Calculated properties

Calculations on Pt2Ga2O7 (C2/m) (temperature: 300, mass of: Pt, mass: 69.7) with Boltzmann equation in the hybrid HSE06, with Pt's mass set to 69.7 yield a share of the lattice thermal conductivity that is tunnelling between modes at 300 K by the Boltzmann equation in HSE06, with one element's mass changed of 1.68 %, a share of the heat-carrying phonons' scattering that is by four-phonon collisions at 300 K by the Boltzmann equation in HSE06, with one element's mass changed of 5.3 %, a free path beyond which half of the heat is carried at 300 K by the Boltzmann equation in HSE06, with one element's mass changed of 62.7 nm, a lattice thermal conductivity along a at 300 K by the Boltzmann equation in HSE06, with one element's mass changed of 4.61 W/(m K), a lattice thermal conductivity along b at 300 K by the Boltzmann equation in HSE06, with one element's mass changed of 42.42 W/(m K) and a lattice thermal conductivity along c at 300 K by the Boltzmann equation in HSE06, with one element's mass changed of 15.63 W/(m K).